Simulation summary

Compound & Space group & Theory & Result \\
\hline
Sc2RbF7 & No. 65 & DFT-r2SCAN & centre of the filled Rb p states -6.31 eV \\
ScK2RbF6 & No. 14 & DFT-r2SCAN & centre of the filled Rb p states -6.72 eV; height of the F p band's lower edge above the Rb p band's upper edge 4.86 eV \\